Computed values

[DFT-PBEsol] trinickel silicide (Ni₃Si) (Fm3̄m): unit cell volume = 168.0 Å³, number of formula units Z = 4, volume per atom = 10.50 Å³
[DFT-PBEsol] CsLi₂Sb (R3̄m): volume of the conventional unit cell (hexagonal axes, Z = 3) = 374.3 Å³
[DFT-r2SCAN] Y₃RhZn₂ (P4/mmm): cell volume (6 atoms) = 130.0 Å³
[r2SCAN+rVV10] CuC₄N₂H₄Cl₂ (C2/m): unit cell volume (Z = 2) = 291.5 Å³, volume per atom = 11.21 Å³
[SevenNet-l3i5+D3(BJ) (machine-learned potential)] SrZrSb₂O₈ (Cmmm): volume of the conventional unit cell (Z = 2) = 325.7 Å³
[DFT-r2SCAN] Mg₂CdZn₂S₅ (Pm): unit cell volume = 437.4 Å³, number of formula units Z = 2, volume per atom = 21.87 Å³
[PET-OMat-S (machine-learned potential)] SrCaAsCl (R3m): volume of the unit cell (hexagonal axes) = 356.0 Å³, number of atoms in the cell = 12
[MACE-MPA-0 (machine-learned potential)] ScPO4 (P6222): conventional cell volume (18 atoms) = 324.1 Å³
[DFT-PBEsol] Ti₂RuCu (P4mm): unit-cell volume (Z = 1) = 56.23 Å³
[DFT-r2SCAN] Ni₂Mn₃O₈ (C2/m): unit cell volume = 253.8 Å³, number of atoms in the cell = 26
[r2SCAN+rVV10] SnSiGe₂ (P4̄m2): volume of the conventional unit cell = 98.56 Å³, number of formula units Z = 1
[DFT-r2SCAN] MnFe6Ni (Pmm2): cell volume V (Z = 1) = 95.20 Å³
[DFT (LDA)] BaCu₂GeS₄ (P3₁21): conventional cell volume (Z = 3) = 487.2 Å³
[r2SCAN+rVV10] GeSiC2 (R3m): unit cell volume (hexagonal axes, 12 atoms) = 139.6 Å³
[r2SCAN0] Sr₃Ca₂Bi₂O₂ (P4̄m2): cell volume V (9 atoms) = 242.0 Å³
[DFT-PBEsol] NbNiGe2Si2 (C2): unit cell volume = 173.7 Å³, number of atoms in the cell = 12